Computed values

| formula | symmetry | method | result |
|---|---|---|---|
| AgNb₂F₁₂ | P1̄ | r2SCAN+rVV10 | elastic stiffness C45 -2.1 GPa; elastic stiffness C46 -0.8 GPa; elastic stiffness C56 -2.9 GPa |
| Ca₂RuP₄ | Pbca | r2SCAN | elastic stiffness C44 37.7 GPa; elastic stiffness C55 35.5 GPa; elastic stiffness C66 63.8 GPa |
| La₄Ni₃Pt | Pmm2 | r2SCAN | elastic stiffness C11 91.8 GPa; elastic stiffness C12 52.6 GPa; elastic stiffness C13 52.4 GPa; elastic stiffness C22 86.8 GPa; elastic stiffness C23 63.1 GPa; elastic stiffness C33 65.9 GPa |
| MgZrRhAl | F4̄3m | r2SCAN | elastic stiffness C11 176 GPa; elastic stiffness C12 111 GPa; elastic stiffness C44 91.4 GPa |
| Y₃Zn₂Si₄ | C2/m | r2SCAN | elastic stiffness C46 -5.1 GPa |
| Zn₂(HPO₃)₂·5H₂O | P1̄ | r2SCAN | elastic stiffness C24 0.4 GPa; elastic stiffness C25 -4.3 GPa; elastic stiffness C26 1.3 GPa; elastic stiffness C34 3.2 GPa; elastic stiffness C35 1.4 GPa; elastic stiffness C36 4.9 GPa |
| La₆SeS₅ | C2/m | r2SCAN+rVV10 | elastic stiffness C44 68.2 GPa; elastic stiffness C55 67.6 GPa; elastic stiffness C66 44.9 GPa; elastic stiffness C15 -31.9 GPa; elastic stiffness C25 32.5 GPa; elastic stiffness C35 0.2 GPa |
| Sr₂RhPdZn | Imm2 | r2SCAN | elastic stiffness C44 20.9 GPa; elastic stiffness C55 38.1 GPa; elastic stiffness C66 22.2 GPa |
| Pd₅Pt₆Zn | Immm | r2SCAN | elastic stiffness C11 277 GPa; elastic stiffness C12 192 GPa; elastic stiffness C13 212 GPa; elastic stiffness C22 275 GPa; elastic stiffness C23 184 GPa; elastic stiffness C33 282 GPa |
| TmAgP2Se6 | P-31c | r2SCAN+rVV10 | elastic stiffness C11 70.2 GPa; elastic stiffness C12 31.6 GPa; elastic stiffness C13 10.6 GPa; elastic stiffness C33 30.0 GPa; elastic stiffness C44 10.9 GPa; elastic stiffness C15 -4.0 GPa |
| Sc4Te5Se | C2/m | r2SCAN+rVV10 | elastic stiffness C46 -3.9 GPa |
| V₄C₃As | P6₃/mmc | r2SCAN | elastic stiffness C11 457 GPa; elastic stiffness C12 151 GPa; elastic stiffness C13 166 GPa; elastic stiffness C33 433 GPa; elastic stiffness C44 187 GPa |
| CuPSe₄ | C2/c | r2SCAN+rVV10 | elastic stiffness C44 7.3 GPa; elastic stiffness C55 17.9 GPa; elastic stiffness C66 2.9 GPa; elastic stiffness C15 31.9 GPa; elastic stiffness C25 -0.6 GPa; elastic stiffness C35 6.4 GPa |
| PbBAsO₅ | P3₁ | r2SCAN | elastic stiffness C15 1.4 GPa |
| C6H5IN2O2 | P-1 | r2SCAN+rVV10 | elastic stiffness C11 21.0 GPa; elastic stiffness C12 9.8 GPa; elastic stiffness C13 11.6 GPa; elastic stiffness C22 18.3 GPa; elastic stiffness C23 20.0 GPa; elastic stiffness C33 52.0 GPa |
| nesquehonite (MgCO₃·3H₂O) | - | r2SCAN+rVV10 | elastic stiffness C11 47.9 GPa; elastic stiffness C12 18.5 GPa; elastic stiffness C13 36.9 GPa; elastic stiffness C22 92.3 GPa; elastic stiffness C23 34.2 GPa; elastic stiffness C33 82.2 GPa |
| Cu₂V₂O₇ (copper pyrovanadate) | C2/c | r2SCAN | elastic stiffness C46 -15.5 GPa |
| NbSeO₅ | P1 | r2SCAN+rVV10 | elastic stiffness C24 3.9 GPa; elastic stiffness C25 -7.0 GPa; elastic stiffness C26 5.8 GPa; elastic stiffness C34 40.0 GPa; elastic stiffness C35 21.4 GPa; elastic stiffness C36 8.7 GPa |
| La9Sn3C2 | P-3m1 | r2SCAN | elastic stiffness C11 86.7 GPa; elastic stiffness C12 29.5 GPa; elastic stiffness C13 27.3 GPa; elastic stiffness C33 92.0 GPa; elastic stiffness C44 28.6 GPa; elastic stiffness C14 -2.1 GPa |
| Tm(SeO₃)F | P2₁/c | r2SCAN | elastic stiffness C44 47.5 GPa; elastic stiffness C55 37.6 GPa; elastic stiffness C66 47.9 GPa; elastic stiffness C15 -9.8 GPa; elastic stiffness C25 -14.3 GPa; elastic stiffness C35 -11.5 GPa |
| K2SnS3 | P-1 | r2SCAN+rVV10 | elastic stiffness C11 35.0 GPa; elastic stiffness C12 9.2 GPa; elastic stiffness C13 9.1 GPa; elastic stiffness C22 41.8 GPa; elastic stiffness C23 17.7 GPa; elastic stiffness C33 33.0 GPa |
| FeScIrO₆ | P3̄1c | r2SCAN+U | elastic stiffness C11 326 GPa; elastic stiffness C12 137 GPa; elastic stiffness C13 125 GPa; elastic stiffness C33 223 GPa; elastic stiffness C44 96.8 GPa; elastic stiffness C15 -22.5 GPa |
| Pb₂ZrTiO₆ (PZT 50/50) | Cm | r2SCAN | elastic stiffness C46 9.8 GPa |
| C14H18Cl2N2O2 | P-1 | r2SCAN+rVV10 | elastic stiffness C11 37.0 GPa; elastic stiffness C12 9.8 GPa; elastic stiffness C13 8.2 GPa; elastic stiffness C22 41.5 GPa; elastic stiffness C23 17.5 GPa; elastic stiffness C33 21.6 GPa |